Simulation summary

With r²SCAN, we obtain for Sr2Cu15Ga2 [R-3m] a bare Drude plasma energy of 4.66 eV, a smallest principal value of unscreened ħω_p of 4.43 eV, an energy of the lowest plasmon mode of 10.31 eV, a negative of the ratio of the real to the imaginary part of the permittivity at 633 nm of 1.0, an opaque-surface solar absorptance α_sol of 25 % and a luminous transmittance of a 10 nm thick film of 32 %.